According to Boltzmann equation in r2SCAN+rVV10, MgAlAsSe (Pmn21) (temperature: 300) has a mean lattice thermal conductivity at 300 K by the Boltzmann equation in r2SCAN of 22.23 W/(m K), a lattice thermal conductivity in r2SCAN with dispersion forces at 300 K in the worst direction of 17.8 W/(m K), a ratio of the best direction's lattice thermal conductivity to the worst's at 300 K by the Boltzmann equation in r2SCAN of 1.53, a mean width of the phonons, as a share of their frequency, at 300 K by the Boltzmann equation in r2SCAN of 0.52 % and a share of the lattice thermal conductivity that is tunnelling between modes at 300 K by the Boltzmann equation in r2SCAN of 0.25 %.
At the Boltzmann equation in r2SCAN+rVV10 level, HgZnSnTe4 (I-4) (temperature: 300) shows a mean lattice thermal conductivity at 300 K by the Boltzmann equation in r2SCAN of 1.45 W/(m K), a lattice thermal conductivity in its worst direction at 300 K by the Boltzmann equation in r2SCAN of 1.44 W/(m K), a ratio of the best direction's lattice thermal conductivity to the worst's at 300 K by the Boltzmann equation in r2SCAN of 1.01, a mean width of the phonons, as a share of their frequency, at 300 K by the Boltzmann equation in r2SCAN of 1.69 % and a share of the lattice thermal conductivity that is tunnelling between modes at 300 K by the Boltzmann equation in r2SCAN of 2.94 %.